DFT results

ferroelectric LiNbO3 (R3c) by SevenNet-0+D3(BJ) (machine-learned potential) => unit cell volume (hexagonal axes) 322.8 Å³, number of formula units Z 6